ordered W0.75Mo0.25Se2 (space group P-6m2, #187), (0001) surface plane | band alignment in G0W0 (on r²SCAN's bands) | surface ionisation potential of the most stable crystal face from one-shot GW: 5.58 eV | surface G0W0 electron affinity: 4.18 eV
AlNd3Se6 (space group Cmc2_1, #36), (110) surface plane | band alignment in G0W0 (on r²SCAN's bands) (remark: 4f levels left out) | surface ionisation potential of the most stable crystal face from one-shot GW: 6.67 eV | surface G0W0 electron affinity: 3.60 eV